Simulation summary

A V_La-Al_La pair in hexagonal lanthanum sesquioxide in #164 was studied in HSE06 hybrid DFT (remark: the host may rearrange around Al_La–v_La(-1); Al_La–v_La can rearrange into a lower defect), where its total magnetic moment in charge state -1 equals 0 μ_B.
Within HSE06 hybrid DFT, a Sn_Si-Al_Si pair in quartz (silicon(IV) oxide) in #154 is found to have a total magnetic moment in charge state 0 of 1 μ_B.
A N_O-Al_Zr pair in monoclinic zirconium(IV) oxide was studied in HSE06 hybrid DFT (remark: Al_Zr–N_O(+6) has rearranged away from the named sites; Al_Zr–N_O(+6) may not be converged), where its total magnetic moment in charge state +6 equals 0 μ_B.
Within HSE06 hybrid DFT, a S_N-S_N pair in gallium mononitride is found to have a total magnetic moment in charge state +2 of 0 μ_B.
A F_i-F_i pair in monoclinic indium gallium zinc oxide in #10 (alloy in an ordered configuration) was studied in HSE06 hybrid DFT, where its total magnetic moment in charge state 0 equals 0 μ_B and its total magnetic moment in charge state -2 equals 0 μ_B.
A Se_Si-Pt_Si pair in elemental silicon was studied in HSE06 hybrid DFT (remark: another spin is within 0.1 eV), where its total magnetic moment in charge state 0 equals 2 μ_B.
A V_C-B_Si pair in 3C-carborundum was studied in HSE06 hybrid DFT, where its total magnetic moment in charge state +1 equals 0 μ_B.
Within HSE06 hybrid DFT, a Na_Zn-Mg_Zn pair in zinc monoxide is found to have a total magnetic moment in charge state -1 of 0 μ_B.
Within HSE06 hybrid DFT, B on Si's site next to a vacancy of Si in zinc-blende SiGe in F-43m (an ordered alloy) (remark: B_Si–v_Si can rearrange into a lower defect; another spin is within 0.1 eV) is found to have a total magnetic moment in charge state -2 of 1 μ_B.
A Ta_W-P_Se pair in 2H-tungsten(IV) selenide was studied in HSE06 hybrid DFT, where its total magnetic moment in charge state 0 equals 0 μ_B, its total magnetic moment in charge state -1 equals 1 μ_B and its total magnetic moment in charge state -2 equals 0 μ_B.